At the r²SCAN level, Zr₄CuSnC₂ [P6̄m2] shows an energy above hull of 107 meV/atom, a cohesive energy of 6.31 eV/atom, a states at Fermi level of 0.77 per eV per atom, an unenhanced Sommerfeld coefficient of 14.56 mJ/(mol K²), a density of 6.97 g/cm³ and a formation energy with spin-orbit coupling of -0.665 eV/atom.
At the r²SCAN level, Zr2TiRh3 [Immm] shows an energy above hull of 0.0 meV/atom, a cohesive energy of 6.28 eV/atom, a states at Fermi level of 0.39 per eV per atom, an unenhanced Sommerfeld coefficient of 5.58 mJ/(mol K²) and a density of 8.79 g/cm³.
According to r²SCAN, LaZn2Al4 [Cmmm] has an energy above hull of 60 meV/atom, a cohesive energy of 3.34 eV/atom, a states at Fermi level of 0.35 per eV per atom, an unenhanced Sommerfeld coefficient of 5.74 mJ/(mol K²) and a density of 4.77 g/cm³.
According to r²SCAN, HfMnSi [Pnma] has an energy above hull of 0.0 meV/atom, a cohesive energy of 5.48 eV/atom, a states at Fermi level of 0.24 per eV per atom, an unenhanced Sommerfeld coefficient of 1.71 mJ/(mol K²), a density of 9.26 g/cm³ and a formation energy with spin-orbit coupling of -0.725 eV/atom.
According to r²SCAN, Ti₄FeCo₅ [P4/mmm] has an energy above hull of 8 meV/atom, a cohesive energy of 5.07 eV/atom, a states at Fermi level of 0.47 per eV per atom, an unenhanced Sommerfeld coefficient of 11.0 mJ/(mol K²) and a density of 6.94 g/cm³.
At the r²SCAN level, Co5Ni2Ga [Amm2] shows an energy above hull of 84 meV/atom, a cohesive energy of 4.51 eV/atom, a states at Fermi level of 0.84 per eV per atom, an unenhanced Sommerfeld coefficient of 15.84 mJ/(mol K²) and a density of 9.11 g/cm³.
According to r²SCAN, SrCu₆Al [Immm] has an energy above hull of 68 meV/atom, a cohesive energy of 3.66 eV/atom, a states at Fermi level of 0.37 per eV per atom, an unenhanced Sommerfeld coefficient of 7.04 mJ/(mol K²) and a density of 6.31 g/cm³.
According to r²SCAN, Sc2NbCu [P4/mmm] has an energy above hull of 114 meV/atom, a cohesive energy of 4.64 eV/atom, a states at Fermi level of 0.77 per eV per atom, an unenhanced Sommerfeld coefficient of 7.28 mJ/(mol K²) and a density of 5.48 g/cm³.
According to r²SCAN, ordered Sr₀.₂₅Ca₀.₇₅Si [Pmm2] has an energy above hull of 10 meV/atom, a cohesive energy of 3.92 eV/atom, a states at Fermi level of 0.35 per eV per atom, an unenhanced Sommerfeld coefficient of 1.66 mJ/(mol K²) and a density of 2.69 g/cm³.
At the r²SCAN level, ZrPd₈Cu₂ [C2/m] shows an energy above hull of 25 meV/atom, a cohesive energy of 4.57 eV/atom, a states at Fermi level of 0.40 per eV per atom, an unenhanced Sommerfeld coefficient of 10.3 mJ/(mol K²) and a density of 10.89 g/cm³.
According to r²SCAN, Hf₂ZrCo [Pnma] has an energy above hull of 78 meV/atom, a cohesive energy of 5.93 eV/atom, a states at Fermi level of 1.24 per eV per atom, an unenhanced Sommerfeld coefficient of 11.68 mJ/(mol K²), a density of 10.74 g/cm³ and a formation energy with spin-orbit coupling of -0.147 eV/atom.
At the r²SCAN level, Zr₂Au₆Al [C2/m] shows an energy above hull of 35 meV/atom, a cohesive energy of 4.47 eV/atom, a states at Fermi level of 0.27 per eV per atom, an unenhanced Sommerfeld coefficient of 5.67 mJ/(mol K²), a density of 14.14 g/cm³ and a formation energy with spin-orbit coupling of -0.547 eV/atom.
At the r²SCAN level, Sc₂Pt₄AlSi₃ [P4̄m2] shows an energy above hull of 67 meV/atom, a cohesive energy of 5.91 eV/atom, a states at Fermi level of 0.50 per eV per atom, an unenhanced Sommerfeld coefficient of 11.7 mJ/(mol K²), a density of 9.96 g/cm³ and a formation energy with spin-orbit coupling of -1.068 eV/atom.
At the r²SCAN level, Ti6Fe5Ga [Immm] shows an energy above hull of 25 meV/atom, a cohesive energy of 4.79 eV/atom, a states at Fermi level of 0.57 per eV per atom, an unenhanced Sommerfeld coefficient of 16.2 mJ/(mol K²) and a density of 6.33 g/cm³.
At the r²SCAN level, La₃MgCo [Pm3̄m] shows an energy above hull of 55 meV/atom, a cohesive energy of 3.68 eV/atom, a states at Fermi level of 1.18 per eV per atom, an unenhanced Sommerfeld coefficient of 13.95 mJ/(mol K²) and a density of 5.30 g/cm³.
According to r²SCAN, NbCrP [P6̄2m] has an energy above hull of 25 meV/atom, a cohesive energy of 5.17 eV/atom, a states at Fermi level of 0.52 per eV per atom, an unenhanced Sommerfeld coefficient of 3.69 mJ/(mol K²) and a density of 7.12 g/cm³.